According to DFT-r2SCAN, BiCrO4F in C2/m has a CV at 50 K of 41.3 J/(mol K), a CV at 100 K of 75.6 J/(mol K), a CV at 200 K of 114.8 J/(mol K), a CV at 298 K of 135.1 J/(mol K), a CV at 600 K of 160.3 J/(mol K) and a CV at 1000 K of 168.7 J/(mol K).
At the r2SCAN+rVV10 level, amorphous 57.1SiO2-25.7Al2O3-17.1La2O3 (mol%) (remark: a learned potential made the glass) shows a vibrational entropy S_vib at 300 K of 2.01 k_B per atom and a ZPE of 88.0 meV per atom.
According to PBEsol+DMFT, NbRu2Al6 in Fmmm has an electronic specific heat coefficient Cel/T of 27.981 mJ/(mol K²).
At the r2SCAN, harmonic, at constant volume level, GeS2 in I-42d shows a constant-volume heat capacity at 298 K (r2SCAN, harmonic approximation) of 65.7 J/(mol K). In the lab, GeS2 (phase not stated) shows a heat capacity of 15.702 cal/(mol K) (298 K).
According to PBEsol+DMFT, ZrWMo2 in Fm-3m has an electronic specific heat coefficient Cel/T of 6.816 mJ/(mol K²).
According to r2SCAN, harmonic, LiB6C in Immm has a r2SCAN ratio of the top to the bottom of the first phonon gap (1 if gapless) of 1.04, a r2SCAN zero-point vibrational energy of 128.8 meV per atom and a S_vib(298 K, r2SCAN) of 51.2 J/(mol K).
At the DFT-r2SCAN level, La3IrGa3Ge2 in P-62m shows a convex hull distance ΔE_hull of 43 meV per atom, a cohesive energy per atom of 4.75 eV/atom, an electronic DOS g(EF) of 0.30 per eV per atom, a band value of the electronic specific heat coefficient of 6.39 mJ/(mol K²), a density of 7.92 g/cm³ and a formation enthalpy with spin-orbit coupling of -0.838 eV/atom.
According to DFT-PBEsol, Nb2CrRu in Fm-3m has a lowest zone-center optical phonon frequency (negative if imaginary) of 208.9 cm-1, an average linear thermal expansion coefficient at 300 K of 5.869 ppm/°C, a Grüneisen coefficient at a temperature of 300 K of 1.662, a heat capacity at constant pressure (300 K) of 94.32 J/(mol K) and a S(298.15 K) of 113.08 J/(mol K).
At the DFT-r2SCAN level, amorphous Fe82.6B13.3Si3.1Cu1 (remark: a learned potential made the glass) shows a vibrational entropy S_vib at 300 K of 3.09 k_B per atom and a ZPE of 45.7 meV per atom.
At the DFT-r2SCAN level, HfNb in P2_1/m shows a convex hull distance ΔE_hull of 72 meV per atom, a cohesive energy per atom of 6.32 eV/atom, an electronic DOS g(EF) of 1.30 per eV per atom, a band value of the electronic specific heat coefficient of 6.12 mJ/(mol K²), a density of 11.24 g/cm³ and a formation enthalpy with spin-orbit coupling of 0.069 eV/atom.
According to DFT-r2SCAN, CaGe2NbO7 in C2 has a CV at 50 K of 33 J/(mol K), a CV at 100 K of 88 J/(mol K), a CV at 200 K of 163 J/(mol K), a CV at 298 K of 204 J/(mol K), a CV at 600 K of 251 J/(mol K) and a CV at 1000 K of 265 J/(mol K).
At the DFT-r2SCAN level, NbIrP in Pnma shows a convex hull distance ΔE_hull of 71 meV per atom, a cohesive energy per atom of 6.48 eV/atom, an electronic DOS g(EF) of 0.32 per eV per atom, a band value of the electronic specific heat coefficient of 2.28 mJ/(mol K²), a density of 12.13 g/cm³ and a formation enthalpy with spin-orbit coupling of -0.821 eV/atom.
According to r2SCAN+rVV10, Ba2MnScTe5 in Cmc21 has a S_vib at 50 K of 83.7 J/(mol K), a S_vib at 100 K of 190.8 J/(mol K), a S_vib at 200 K of 329.4 J/(mol K), a S_vib at 298 K of 415.8 J/(mol K), a S_vib at 600 K of 570.6 J/(mol K) and a S_vib at 1000 K of 684.9 J/(mol K).
According to harmonic phonons (r2SCAN, with PBEsol+U's Born charges), CoPt3O6 in Cmmm has a r2SCAN ratio of the top to the bottom of the first phonon gap (1 if gapless) of 1.06, a r2SCAN zero-point vibrational energy of 73.1 meV per atom, a S_vib(298 K, r2SCAN) of 181 J/(mol K) and a constant-volume heat capacity at 298 K (r2SCAN, harmonic approximation) of 181 J/(mol K).
At the DFT-r2SCAN level, LaRhGeF in P4/nmm shows a convex hull distance ΔE_hull of 29 meV per atom, a cohesive energy per atom of 5.66 eV/atom, an electronic DOS g(EF) of 0.53 per eV per atom, a band value of the electronic specific heat coefficient of 5.04 mJ/(mol K²) and a density of 7.65 g/cm³.
At the DFT-r2SCAN level, VFeZn2 in I4/mmm shows a convex hull distance ΔE_hull of 47 meV per atom, a cohesive energy per atom of 3.13 eV/atom, an electronic DOS g(EF) of 0.47 per eV per atom, a band value of the electronic specific heat coefficient of 4.48 mJ/(mol K²) and a density of 7.49 g/cm³.
At the r2SCAN+rVV10 level, a-Sb43Ge24Se26Te7 (remark: a learned potential made the glass) shows a vibrational entropy S_vib at 300 K of 5.29 k_B per atom and a ZPE of 22.4 meV per atom.
According to DFT-r2SCAN, Cr3Rh2N in P4_132 has a convex hull distance ΔE_hull of 155 meV per atom, a cohesive energy per atom of 4.59 eV/atom, an electronic DOS g(EF) of 0.83 per eV per atom, a band value of the electronic specific heat coefficient of 11.76 mJ/(mol K²) and a density of 8.53 g/cm³.
According to DFT-r2SCAN, Mg6Pt2Au in P-3m1 has a convex hull distance ΔE_hull of 66 meV per atom, a cohesive energy per atom of 3.38 eV/atom, an electronic DOS g(EF) of 0.32 per eV per atom, a band value of the electronic specific heat coefficient of 6.84 mJ/(mol K²), a density of 7.51 g/cm³ and a formation enthalpy with spin-orbit coupling of -0.581 eV/atom.
According to PET-MAD, harmonic, at constant volume, on a structure that the potential relaxed and DFT didn't, HfSbSiSe6 in C2/m has a harmonic heat capacity at 298 K by a learned potential of 211.5 J/(mol K).
At the PBEsol+DMFT level, Ti2Rh in I4/mmm shows an electronic specific heat coefficient Cel/T of 3.681 mJ/(mol K²). As measured, Ti2Rh (phase not stated) has a Sommerfeld coefficient of 4.74 mJ/(mol K²) (low-temperature specific heat).
At the r2SCAN+DMFT at 600 K with a fixed double counting level, Ti4FeSb2 in I4/mcm shows a magnetic-ion PDOS normalized to the total DOS at the poorer DMFT gap edge (0 when the gap is absent or determined by a wide band) of 0.00 % and an electronic heat capacity coefficient by DMFT of 27.72 mJ/(mol K²).
At the r2SCAN+rVV10 level, amorphous 78.8SiO2-21.2B2O3 (mol%) (remark: a learned potential made the glass) shows a vibrational entropy S_vib at 300 K of 1.67 k_B per atom and a ZPE of 113 meV per atom.
According to DFT-r2SCAN, Ta2NbW5 in I4/mmm has a convex hull distance ΔE_hull of 14 meV per atom, a cohesive energy per atom of 7.86 eV/atom, an electronic DOS g(EF) of 0.41 per eV per atom, a band value of the electronic specific heat coefficient of 7.68 mJ/(mol K²), a density of 17.25 g/cm³ and a formation enthalpy with spin-orbit coupling of -0.086 eV/atom.